compound  space group  functional  result
CaZrPt  No. 129  r²SCAN  mean atoms-in-molecules (AIM) basin volume for Ca 16.8 Å^3; mean atoms-in-molecules (AIM) basin volume for Zr 16.8 Å^3; mean atoms-in-molecules (AIM) basin volume for Pt 43.3 Å^3
Ba2LaTaO6  C2/m  v2-sregTM  calculated band gap E_g 3.7 eV